orthorhombic Mo2C, reaction: uptake_O2; the RPA on a reaction (on r2SCAN's orbitals); energy released by reactive uptake of O2 in the random-phase approximation 5.84 eV per molecule